Calculated properties

| compound | symmetry | method | result |
|---|---|---|---|
| Y3ReO7 | C2221 | r²SCAN | hole eff. mass (c direction) 1.8 m_0; b-axis hole effective mass 5.5 m_0; mh* along a 10 m_0 |
| AcScNpO6 | P-31c | r²SCAN | hole eff. mass (c direction) 38 m_0 |
| CsSrLaBr6 | P-31c | r²SCAN+rVV10 | m* of holes parallel to the (001) plane 10 m_0; hole eff. mass (c direction) 3.2 m_0 |
| C7H4BrF2NO | P212121 | r²SCAN+rVV10 | hole eff. mass (c direction) 4.5 m_0; mh* along a 28 m_0; b-axis hole effective mass 49 m_0 |
| K2Cd3Br8 | C2/m | r²SCAN+rVV10 | b-axis hole effective mass 3.5 m_0; hole eff. mass (c direction) 4.7 m_0 |
| Na2LiTlCl4 | Cmcm | r²SCAN+rVV10 | mh* along a 2.9 m_0; hole eff. mass (c direction) 4.6 m_0; b-axis hole effective mass 4.7 m_0 |
| Rb3Y2NpTe6 | C2/m | r²SCAN+rVV10 | mh* (4° from a) 0.50 m_0; b-axis hole effective mass 0.96 m_0; effective mass of holes at 4° to the ab-plane normal 3.4 m_0 |
| CsPbAsCl6 | P312 | r²SCAN+rVV10 | m* of holes parallel to the (001) plane 14 m_0; hole eff. mass (c direction) 7.2 m_0 |
| MgMn5Cr(PO4)6 | P1 | r²SCAN+U | hole effective mass at 20° from [111] 4.6 m_0; hole effective mass at 12° from [1−1−1] 9.3 m_0; hole effective mass at 13° from [01−1] 17 m_0 |
| Er2SiO4S | Cmce | r²SCAN | hole eff. mass (c direction) 0.31 m_0; mh* along a 1.8 m_0; b-axis hole effective mass 36 m_0 |
| C4H10Sb | P-1 | r²SCAN+rVV10 | mh* (2° from a) 0.093 m_0; hole effective mass at 8° from [011] 2.0 m_0; hole effective mass at 18° from [01−1] 44 m_0 |
| CuCo2F9 | C2 | r²SCAN+U | mh* along a 6.7 m_0; b-axis hole effective mass 21 m_0 |
| Ba3Fe2TiO8 | Ama2 | r²SCAN+U | b-axis hole effective mass 2.6 m_0; hole eff. mass (c direction) 5.2 m_0 |
| CaLaAgFeO6 | P1 | r²SCAN+U | hole effective mass at 8° from [101] 1.3 m_0; hole effective mass mh* at 14° from [010] 1.4 m_0; hole effective mass at 19° from [1−1−1] 7.6 m_0 |
| CsScNpS5 | Cmcm | r²SCAN+rVV10 | mh* along a 0.28 m_0; hole eff. mass (c direction) 1.0 m_0; b-axis hole effective mass 14 m_0 |
| Sr2ZnCoO2Se2 | P3m1 | r²SCAN | m* of holes parallel to the (001) plane 4.1 m_0 |
| osmium oxide pentafluoride | Pnma | r²SCAN+rVV10 | b-axis hole effective mass 24 m_0; mh* along a 45 m_0 |
| ZnSn2F6 | C2/m | r²SCAN+rVV10 | effective hole mass along a direction tilted 2° from the c axis 3.2 m_0; mh at 2° to the (100) plane normal 5.4 m_0; b-axis hole effective mass 7.6 m_0 |
| C10H18O2 | C2 | r²SCAN+rVV10 | hole effective mass at 20° from [101] 9.1 m_0; b-axis hole effective mass 26 m_0 |
| GaMoF6 | R-3 | r²SCAN+U | m* of holes parallel to the (001) plane 27 m_0; hole eff. mass (c direction) 14 m_0 |
| RbGdHgS3 | Cmcm | r²SCAN+rVV10 | b-axis hole effective mass 1.2 m_0; mh* along a 1.4 m_0; hole eff. mass (c direction) 2.6 m_0 |
| Ba5OSe4 | I4 | r²SCAN+rVV10 | m* of holes parallel to the (001) plane 0.72 m_0; hole eff. mass (c direction) 3.1 m_0 |
| C10H12N4O5S | P1 | r²SCAN+rVV10 | hole effective mass at 7° from [101] 4.4 m_0; mh* (19° from a) 9.8 m_0 |
| LuNiO3 | P21/c | r²SCAN+U | effective mass of holes at 16° to the ab-plane normal 0.52 m_0; b-axis hole effective mass 1.2 m_0; mh* (16° from a) 1.6 m_0 |